DFT results

YIn3Ir4O14 (R-3m)
functional: AM05
remark: doubtful: it includes the strain energy of another functional's geometry
mixing energy relative to Y$_{2}$Ir$_{2}$O$_{7}$ and In$_{2}$Ir$_{2}$O$_{7}$ in the Fd-3m structure: -2.626 meV atom⁻¹